Q: What does DFT-r2SCAN give for the Ba-Ag-Sn compound BaAg2Sn2 (I4/mmm)?
A: The N(EF) including spin-orbit coupling is 0.49 per eV per atom.

Task: estimate the r2SCAN with HSE06's shift result for a-Zr27.3Y7.3O65.5 (remark: a learned potential made the glass).
Answer: theoretical Tauc band gap 5.17 eV and RI at 633 nm 2.150

Q: What does r2SCAN+rVV10 give for rubidium potassium cerium chloride (Rb2KCeCl8) (P-1)?
A: The effective DOS Nv (T = 300 K) is 3.6e+20 cm^-3, the energy separation to the next valence band of the same spin is 0.59 eV and the energy distance to the opposite-spin VBM is 0.45 eV.

Task: estimate the DFT-r2SCAN result for magnesium sulfide (MgS) (R3m) (at 300 K).
Answer: phononic part of the thermal conductivity 30 W/mK, lattice thermal conductivity without isotope scattering 31 W/mK, lattice thermal conductivity at a crystallite size of 100 nm 16 W/mK, phononic thermal diffusivity 19 mm²/s, CV 1.60 MJ/(m³ K) and heat-capacity-weighted phonon–phonon linewidth in per cent of frequency 0.63

Task: estimate the r2SCAN with HSE06 band edges result for silicon-site phosphorus (P_Si) in CdCu2SiS4 (Pmn21) (remark: further charges may be stable).
Answer: emission FWHM at 300 K for hole capture in charge state -1 0.43 eV

Task: estimate the DFT-r2SCAN result for the Mg-Rh-Cu compound Mg3RhCu2 (P4/mmm).
Answer: ε2 at 3 eV excluding the intraband (Drude) term 8.1 and ε2 at 5 eV excluding the intraband (Drude) term 4.5

Q: What does DFT-r2SCAN give for Pa2ScB6C3 (P6/mmm)?
A: The ε2 at 0.5 eV excluding the intraband (Drude) term is 46, the ε2 at 0.75 eV excluding the intraband (Drude) term is 30, the ε2 at 1 eV excluding the intraband (Drude) term is 21, the ε2 at 1.25 eV excluding the intraband (Drude) term is 17, the ε2 at 1.5 eV excluding the intraband (Drude) term is 15 and the ε2 at 2 eV excluding the intraband (Drude) term is 17.

Q: What does r2SCAN+rVV10 give for C12H9CdN3O4 (P-1)?
A: The energy above the ground-state hull is 202 meV atom⁻¹, the cohesive energy is 5.15 eV/atom and the ρ is 2.18 g/cm^3.

Task: estimate the PBE0 result for Ag2Nb(S2)(P2S6) (Pnma) (on the r2SCAN structure).
Answer: theoretical minimum direct energy gap 3.43 eV

Q: What does r2SCAN+rVV10 give for tin iridium selenide (SnIrSe4) (C2/m)?
A: The occupation n_5s per Sn atom is 1.4, the DOS-weighted average of E − EF over occupied Sn 5s states is -7.20 eV, the occupation n_5p per Sn atom is 2.0, the occupation n_5d per Ir atom is 7.6, the DOS-weighted average of E − EF over occupied Ir 5d states is -2.63 eV and the occupation n_4p per Se atom is 4.3.

Q: What does MACE-MPA-0 (machine-learned potential) give for HgLaPO (P4/nmm)?
A: The GH is 25.88 GPa, the isotropic Young's modulus in the Voigt–Reuss–Hill (VRH) scheme is 69.76 GPa, the C11 is 144.5 GPa, the C12 is 57.02 GPa, the C13 is 52.94 GPa and the C33 is 90.95 GPa.

Q: What does a dielectric-dependent hybrid with spin–orbit coupling give for a SrHfxTi1−xO3 (x = 0.25)/YScO3 heterostructure, coherently strained to (001)-oriented SrTiO3?
A: The valence band offset of SrHf0.25Ti0.75O3 with respect to YScO3 is 0.040 eV, the theoretical band gap Eg of SrHf0.25Ti0.75O3 is 3.752 eV and the theoretical band gap Eg of YScO3 is 6.835 eV.

Q: What does DFT-r2SCAN give for the Ag-Au-Zn compound Ag5Au2Zn5 (C2/m)?
A: The ratio of absorption cross-section to particle volume for a small sphere suspended in water at wavelengths of 400 to 700 nm is 20 μm²/μm³ and the ratio of absorption cross-section to particle volume for a small sphere suspended in water at wavelengths of 700 to 1350 nm is 1.5 μm²/μm³.

Q: What does r2SCAN with spin–orbit coupling give for hole-type charge carriers in strontium boride (SrB6) (Pm-3m) (remark: The undoped crystal's own electrons and holes change the coefficient by 10 μV/K or more up to 10¹⁹ per cm³ at 300 K, up to 10²⁰ at 600 K and up to 10²⁰ at 900 K, and the second set's often at heavier doping and lower temperature too. Those values hang on the gap, and on giving electrons and holes the same relaxation time. r2SCAN usually makes a gap too narrow. HSE06 gives these bands a gap of 0.41 eV)?
A: The peak τ-scaled power factor σS²/τ at 300 K is 13 ×10¹⁰ W/(m K² s), the peak τ-scaled power factor σS²/τ at 600 K is 38 ×10¹⁰ W/(m K² s) and the peak τ-scaled power factor σS²/τ at 900 K is 68 ×10¹⁰ W/(m K² s).

Task: estimate the DFT-r2SCAN result for amorphous FeCoBP alloy (atomic ratio Fe:Co:B:P = 39:25:16:20) (remark: a learned potential made the glass).
Answer: harmonic heat capacity at 500 K 0.529 J/(g K) and harmonic heat capacity at 600 K 0.539 J/(g K)

Task: estimate the DFT-PBEsol result for the Ta-V-Cr-Rh compound Ta2V2CrRh (P2/m).
Answer: DOS within ~0.4 eV of EF 0.798 states/eV per atom and ΔE vs. Amm2 order 43.05 meV atom⁻¹